Computed values

crystal & space group & system & method & result \\
\hline
BiAsSe & C2/m & at 0.5 GPa & DFT-LDA & wavenumber of the lowest-lying optical phonon at the Brillouin zone centre (negative if imaginary) -43.78 cm^-1 \\
RuOF & P42/m & - & r2SCAN meta-GGA & valence-band hole effective mass within the ab plane 9.2 m0; c-axis hole mass mh,c 2.2 m0 \\